Computed values

InSbSeTe2 [C2/m, #12]
functional: HSE06+D3(BJ)
unit cell volume (Z = 4): 566.0 Å³

La3TaO7 [C2221, #20]
functional: MACE-MPA-0 (machine-learned potential)
unit cell volume: 681.4 Å³
number of formula units Z: 4